{"compound": "NbTiHfN3", "space_group": "I4mm", "method": "HSE06", "E_f [eV/atom]": -1.55}
{"compound": "Ba2OsOF6", "space_group": "Cc", "method": "HSE06", "maximum absolute site-projected moment within Os spheres [Bohr magnetons]": 0.70}